{"formula": "tetragonal Zr5Ru4Zn", "sg": "P4/mmm", "xc": "r²SCAN", "ratio of absorption cross-section to particle volume for a small sphere suspended in water at wavelengths of 400 to 700 nm [μm²/μm³]": 11, "ratio of absorption cross-section to particle volume for a small sphere suspended in water at wavelengths of 700 to 1350 nm [μm²/μm³]": 4.1}
{"formula": "tetragonal Rh2CoAl", "sg": "P4/mmm", "xc": "r²SCAN", "ratio of absorption cross-section to particle volume for a small sphere suspended in water at wavelengths of 400 to 700 nm [μm²/μm³]": 12, "ratio of absorption cross-section to particle volume for a small sphere suspended in water at wavelengths of 700 to 1350 nm [μm²/μm³]": 5.0}
{"formula": "monoclinic Sc4Zn2Ga5", "sg": "P2/m", "xc": "r²SCAN", "ratio of absorption cross-section to particle volume for a small sphere suspended in water at wavelengths of 400 to 700 nm [μm²/μm³]": 15, "ratio of absorption cross-section to particle volume for a small sphere suspended in water at wavelengths of 700 to 1350 nm [μm²/μm³]": 6.8}
{"formula": "Cu7Ag", "sg": "C2/m", "xc": "r²SCAN", "ratio of absorption cross-section to particle volume for a small sphere suspended in water at wavelengths of 400 to 700 nm [μm²/μm³]": 29, "ratio of absorption cross-section to particle volume for a small sphere suspended in water at wavelengths of 700 to 1350 nm [μm²/μm³]": 0.96}
{"formula": "Ir4Ga8B", "sg": "I41/acd", "xc": "r²SCAN", "ratio of absorption cross-section to particle volume for a small sphere suspended in water at wavelengths of 400 to 700 nm [μm²/μm³]": 7.7, "ratio of absorption cross-section to particle volume for a small sphere suspended in water at wavelengths of 700 to 1350 nm [μm²/μm³]": 2.9}
{"formula": "tetragonal Sr2Ni4AlGe3", "sg": "P-4m2", "xc": "r²SCAN", "ratio of absorption cross-section to particle volume for a small sphere suspended in water at wavelengths of 400 to 700 nm [μm²/μm³]": 29, "ratio of absorption cross-section to particle volume for a small sphere suspended in water at wavelengths of 700 to 1350 nm [μm²/μm³]": 6.3}
{"formula": "PdPtCu6", "sg": "P4/mmm", "xc": "r²SCAN", "ratio of absorption cross-section to particle volume for a small sphere suspended in water at wavelengths of 400 to 700 nm [μm²/μm³]": 19, "ratio of absorption cross-section to particle volume for a small sphere suspended in water at wavelengths of 700 to 1350 nm [μm²/μm³]": 4.7}
{"formula": "orthorhombic SrIn2Sn6", "sg": "Cmmm", "xc": "r²SCAN", "ratio of absorption cross-section to particle volume for a small sphere suspended in water at wavelengths of 400 to 700 nm [μm²/μm³]": 8.6, "ratio of absorption cross-section to particle volume for a small sphere suspended in water at wavelengths of 700 to 1350 nm [μm²/μm³]": 1.9}
{"formula": "tetragonal ScRu2Ge2", "sg": "I4/mmm", "xc": "r²SCAN", "ratio of absorption cross-section to particle volume for a small sphere suspended in water at wavelengths of 400 to 700 nm [μm²/μm³]": 15, "ratio of absorption cross-section to particle volume for a small sphere suspended in water at wavelengths of 700 to 1350 nm [μm²/μm³]": 7.7}
{"formula": "hexagonal Zr5Sn3Te", "sg": "P63/mcm", "xc": "r²SCAN", "ratio of absorption cross-section to particle volume for a small sphere suspended in water at wavelengths of 400 to 700 nm [μm²/μm³]": 13, "ratio of absorption cross-section to particle volume for a small sphere suspended in water at wavelengths of 700 to 1350 nm [μm²/μm³]": 5.5}
{"formula": "tetragonal SmCuGa3", "sg": "I4mm", "xc": "r²SCAN", "ratio of absorption cross-section to particle volume for a small sphere suspended in water at wavelengths of 400 to 700 nm [μm²/μm³]": 12, "ratio of absorption cross-section to particle volume for a small sphere suspended in water at wavelengths of 700 to 1350 nm [μm²/μm³]": 4.5}
{"formula": "monoclinic Ca2Ir2InSn3", "sg": "Cm", "xc": "r²SCAN", "ratio of absorption cross-section to particle volume for a small sphere suspended in water at wavelengths of 400 to 700 nm [μm²/μm³]": 17, "ratio of absorption cross-section to particle volume for a small sphere suspended in water at wavelengths of 700 to 1350 nm [μm²/μm³]": 6.9}
{"formula": "tetragonal Y4RuIr3", "sg": "P4/mmm", "xc": "r²SCAN", "ratio of absorption cross-section to particle volume for a small sphere suspended in water at wavelengths of 400 to 700 nm [μm²/μm³]": 24, "ratio of absorption cross-section to particle volume for a small sphere suspended in water at wavelengths of 700 to 1350 nm [μm²/μm³]": 4.8}
{"formula": "tetragonal Zr4CuAs", "sg": "P4/mcc", "xc": "r²SCAN", "ratio of absorption cross-section to particle volume for a small sphere suspended in water at wavelengths of 400 to 700 nm [μm²/μm³]": 17, "ratio of absorption cross-section to particle volume for a small sphere suspended in water at wavelengths of 700 to 1350 nm [μm²/μm³]": 4.8}
{"formula": "tetragonal MnPd5Sb", "sg": "P4/mmm", "xc": "r²SCAN", "ratio of absorption cross-section to particle volume for a small sphere suspended in water at wavelengths of 400 to 700 nm [μm²/μm³]": 16, "ratio of absorption cross-section to particle volume for a small sphere suspended in water at wavelengths of 700 to 1350 nm [μm²/μm³]": 4.4}
{"formula": "tetragonal TiRh4", "sg": "I4/m", "xc": "r²SCAN", "ratio of absorption cross-section to particle volume for a small sphere suspended in water at wavelengths of 400 to 700 nm [μm²/μm³]": 6.6, "ratio of absorption cross-section to particle volume for a small sphere suspended in water at wavelengths of 700 to 1350 nm [μm²/μm³]": 2.0}
{"formula": "rhombohedral Sr2CaPd6Pt3", "sg": "R-3m", "xc": "r²SCAN", "ratio of absorption cross-section to particle volume for a small sphere suspended in water at wavelengths of 400 to 700 nm [μm²/μm³]": 19, "ratio of absorption cross-section to particle volume for a small sphere suspended in water at wavelengths of 700 to 1350 nm [μm²/μm³]": 4.8}
{"formula": "tetragonal Sc2AuGe2", "sg": "P4/mbm", "xc": "r²SCAN", "ratio of absorption cross-section to particle volume for a small sphere suspended in water at wavelengths of 400 to 700 nm [μm²/μm³]": 14, "ratio of absorption cross-section to particle volume for a small sphere suspended in water at wavelengths of 700 to 1350 nm [μm²/μm³]": 5.5}
{"formula": "YbMn2As2", "sg": "P-3m1", "xc": "r²SCAN", "ratio of absorption cross-section to particle volume for a small sphere suspended in water at wavelengths of 400 to 700 nm [μm²/μm³]": 8.8, "ratio of absorption cross-section to particle volume for a small sphere suspended in water at wavelengths of 700 to 1350 nm [μm²/μm³]": 3.6}
{"formula": "monoclinic Sc3Cu2Al4", "sg": "C2/m", "xc": "r²SCAN", "ratio of absorption cross-section to particle volume for a small sphere suspended in water at wavelengths of 400 to 700 nm [μm²/μm³]": 20, "ratio of absorption cross-section to particle volume for a small sphere suspended in water at wavelengths of 700 to 1350 nm [μm²/μm³]": 6.1}
{"formula": "orthorhombic Y2OsB6", "sg": "Pbam", "xc": "r²SCAN", "ratio of absorption cross-section to particle volume for a small sphere suspended in water at wavelengths of 400 to 700 nm [μm²/μm³]": 9.3, "ratio of absorption cross-section to particle volume for a small sphere suspended in water at wavelengths of 700 to 1350 nm [μm²/μm³]": 3.0}
{"formula": "tetragonal HfZr6Al", "sg": "P4/mmm", "xc": "r²SCAN", "ratio of absorption cross-section to particle volume for a small sphere suspended in water at wavelengths of 400 to 700 nm [μm²/μm³]": 15, "ratio of absorption cross-section to particle volume for a small sphere suspended in water at wavelengths of 700 to 1350 nm [μm²/μm³]": 4.1}
{"formula": "Zr4Ru3Rh", "sg": "Pmmm", "xc": "r²SCAN", "ratio of absorption cross-section to particle volume for a small sphere suspended in water at wavelengths of 400 to 700 nm [μm²/μm³]": 12, "ratio of absorption cross-section to particle volume for a small sphere suspended in water at wavelengths of 700 to 1350 nm [μm²/μm³]": 5.4}
{"formula": "orthorhombic ScMg2Ni", "sg": "Cmcm", "xc": "r²SCAN", "ratio of absorption cross-section to particle volume for a small sphere suspended in water at wavelengths of 400 to 700 nm [μm²/μm³]": 20, "ratio of absorption cross-section to particle volume for a small sphere suspended in water at wavelengths of 700 to 1350 nm [μm²/μm³]": 5.6}
{"formula": "tetragonal PaRuPt2", "sg": "P4/mmm", "xc": "r²SCAN", "ratio of absorption cross-section to particle volume for a small sphere suspended in water at wavelengths of 400 to 700 nm [μm²/μm³]": 7.6, "ratio of absorption cross-section to particle volume for a small sphere suspended in water at wavelengths of 700 to 1350 nm [μm²/μm³]": 4.7}
{"formula": "CoPtCu", "sg": "P4/nmm", "xc": "r²SCAN", "ratio of absorption cross-section to particle volume for a small sphere suspended in water at wavelengths of 400 to 700 nm [μm²/μm³]": 15, "ratio of absorption cross-section to particle volume for a small sphere suspended in water at wavelengths of 700 to 1350 nm [μm²/μm³]": 3.3}
{"formula": "orthorhombic HfPdGa2", "sg": "Pnma", "xc": "r²SCAN", "ratio of absorption cross-section to particle volume for a small sphere suspended in water at wavelengths of 400 to 700 nm [μm²/μm³]": 11, "ratio of absorption cross-section to particle volume for a small sphere suspended in water at wavelengths of 700 to 1350 nm [μm²/μm³]": 3.6}
{"formula": "monoclinic Ag2MgCl5", "sg": "C2/m", "xc": "r2SCAN+rVV10", "ratio of absorption cross-section to particle volume for a small sphere suspended in water at wavelengths of 400 to 700 nm [μm²/μm³]": 7.5, "ratio of absorption cross-section to particle volume for a small sphere suspended in water at wavelengths of 700 to 1350 nm [μm²/μm³]": 17}
{"formula": "cubic SrPt4Si12", "sg": "Im-3", "xc": "r²SCAN", "ratio of absorption cross-section to particle volume for a small sphere suspended in water at wavelengths of 400 to 700 nm [μm²/μm³]": 18, "ratio of absorption cross-section to particle volume for a small sphere suspended in water at wavelengths of 700 to 1350 nm [μm²/μm³]": 5.1}
{"formula": "BaLa2Zn6", "sg": "P6/mmm", "xc": "r²SCAN", "ratio of absorption cross-section to particle volume for a small sphere suspended in water at wavelengths of 400 to 700 nm [μm²/μm³]": 29, "ratio of absorption cross-section to particle volume for a small sphere suspended in water at wavelengths of 700 to 1350 nm [μm²/μm³]": 5.2}
{"formula": "rhombohedral Y4Rh2Cu", "sg": "R-3m", "xc": "r²SCAN", "ratio of absorption cross-section to particle volume for a small sphere suspended in water at wavelengths of 400 to 700 nm [μm²/μm³]": 22, "ratio of absorption cross-section to particle volume for a small sphere suspended in water at wavelengths of 700 to 1350 nm [μm²/μm³]": 7.0}
{"formula": "tetragonal SrNiGa6", "sg": "P4/mmm", "xc": "r²SCAN", "ratio of absorption cross-section to particle volume for a small sphere suspended in water at wavelengths of 400 to 700 nm [μm²/μm³]": 12, "ratio of absorption cross-section to particle volume for a small sphere suspended in water at wavelengths of 700 to 1350 nm [μm²/μm³]": 6.0}